{"compound": "Mn2RhIr", "space_group": "I4/mmm, no. 139", "method": "r2SCAN meta-GGA", "absorption cross section per unit volume of a small sphere in water from 400 to 700 nm [μm²/μm³]": 6.8, "absorption cross section per unit volume of a small sphere in water from 700 to 1350 nm [μm²/μm³]": 3.3}
{"compound": "Hg3ZnS4", "space_group": "P-43m", "method": "HSE06 with spin–orbit coupling", "Seebeck coefficient S (undoped, DOS scattering, 600 K) [uV/K]": -818, "Seebeck coefficient S (undoped, DOS scattering, 900 K) [uV/K]": -529}